Simulation summary

F4 Nb1 O2 V1 (P1, No. 1) / r2SCAN+rVV10 / unit cell volume 108.7 Å³ / number of atoms in the cell 8
C2 Ta3 (P4/nmm, No. 129) / r2SCAN / unit cell volume (Z = 2) 126.4 Å³
Bi1 Ca2 Cu2 Sb1 (P-4m2, No. 115) / optB86b-vdW / volume of the unit cell 282.5 Å³ / number of atoms in the cell 12
zinc selenite (Pbca, No. 61) / PBEsol / volume of the conventional unit cell (40 atoms) 537.2 Å³ / volume per atom 13.43 Å³
Cd1 Ge2 Na2 Se6 (Cc, No. 9) / HSE06+D3 / unit cell volume 1143 Å³ / number of atoms in the cell 44
N1 Pd1 V3 (Pm-3m, No. 221) / MACE-MPA-0 (machine-learned potential) / volume of the unit cell (5 atoms) 60.93 Å³
CsAgO (I4/mmm) / MACE-MPA-0 (machine-learned potential) / volume of the conventional unit cell 676.7 Å³ / number of formula units Z 8 / volume per atom 28.19 Å³
Bi2 S2 Te1 (C2/m, No. 12) / PET-OMAD-S+D3(BJ) (machine-learned potential) / cell volume V (10 atoms) 264.8 Å³
Ag1 Ca3 (Pm-3m, No. 221) / PET-OMAD-S (machine-learned potential) / cell volume (4 atoms) 123.2 Å³
calcite-type indium borate / PBEsol / unit cell volume (hexagonal axes, 30 atoms) 314.7 Å³
B2 HfCo (Pm-3m, No. 221) / PET-OMat-S (machine-learned potential) / conventional cell volume (Z = 1) 31.49 Å³ / volume per atom 15.75 Å³
C1 Ge5 Si2 (P3m1, No. 156) / HSE06 / conventional cell volume (8 atoms) 154.5 Å³ / volume per atom 19.31 Å³